Calculated properties

* amorphous Co53Hf18Ni17Fe12: DFT-r2SCAN (remark: a learned potential made the glass) density ρ 10.4 g/cm³
* ReTcB4 (Pmma): DFT-r2SCAN density ρ 10.04 g/cm³, energy above the convex hull of competing phases -3 meV atom⁻¹, cohesive energy 6.90 eV atom⁻¹, D(E_F) 0.20 per eV per atom
* LiCoMn3O8 (P213, cubic): r²SCAN+U density ρ 4.56 g/cm³, energy above the convex hull of competing phases 25 meV atom⁻¹
* Zr5Se3S (Cm, monoclinic): DFT-r2SCAN density ρ 6.143 g/cm³, mean nearest-neighbour distance 2.714 angstrom, cell length a 14.66 angstrom, length of lattice vector b 3.635 angstrom, unit-cell edge length c 10.21 angstrom, β (conventional cell) 133.9 °
* Sc6OsO12 (R-3): DFT-r2SCAN density ρ 5.04 g/cm³, energy above the convex hull of competing phases 0 meV atom⁻¹, cohesive energy 6.76 eV atom⁻¹
* melt-quenched amorphous Al0.61Li0.2Sr0.19O1.205: r²SCAN+rVV10 (remark: a learned potential made the glass) density ρ 3.24 g/cm³
* Ti5CoSn3 (P63/mcm, hexagonal): DFT-r2SCAN density ρ 6.83 g/cm³
* Ir4In4AlB (C2/m, monoclinic): DFT-r2SCAN density ρ 12.51 g/cm³, mean nearest-neighbour distance 2.394 angstrom, cell length a 6.669 angstrom, length of lattice vector b 8.273 angstrom, unit-cell edge length c 6.676 angstrom, β (conventional cell) 114.1 °
* La2NbAg (P-1, triclinic): DFT-r2SCAN density ρ 7.05 g/cm³, energy above the convex hull of competing phases 45 meV atom⁻¹, cohesive energy 4.38 eV atom⁻¹, D(E_F) 1.02 per eV per atom
* Ga3SbAs2 (Imm2, orthorhombic): r²SCAN+rVV10 density ρ 5.46 g/cm³, energy above the convex hull of competing phases 21 meV atom⁻¹, cohesive energy 3.34 eV atom⁻¹
* NiAu2In (P4/mmm): DFT-r2SCAN density ρ 14.34 g/cm³, mean nearest-neighbour distance 2.851 angstrom, cell length a 4.043 angstrom, unit-cell edge length c 4.021 angstrom, avg. NN distance at the Ni site (12 neighbors) 2.854 angstrom
* La2Pt4Ga3Sn (P-4m2, tetragonal): DFT-r2SCAN density ρ 11.3 g/cm³
* melt-quenched amorphous Ga0.09Ge0.13Te0.78: a learned potential density ρ 5.405 g/cm³, number density of atoms 28.244 atoms/nm³, ⟨CN⟩ 2.640
* BeGa2O4 (P21/m, monoclinic): DFT-r2SCAN density ρ 4.49 g/cm³, energy above the convex hull of competing phases 55 meV atom⁻¹, cohesive energy 5.26 eV atom⁻¹
* melt-quenched amorphous Si0.6La0.26Al0.14O1.8: r²SCAN+rVV10 (remark: a learned potential made the glass) density ρ 3.62 g/cm³
* melt-quenched amorphous La0.38Ti0.33Hf0.29O1.81: r²SCAN+rVV10 (remark: a learned potential made the glass) density ρ 6.44 g/cm³